Calculated properties

[r2SCAN] GdTi6Sn4 (R-3m, no. 166), (10-11) surface, top layer half a plane of Gd, then TiSn: surface energy γ = 1.45 J/m2
[r2SCAN] Li4RhIrGa2 (P-4m2, no. 115): σ_abs/V for a small spherical nanoparticle in water at λ = 400–700 nm = 22 μm²/μm³, σ_abs/V for a small spherical nanoparticle in water at λ = 700–1350 nm = 4.4 μm²/μm³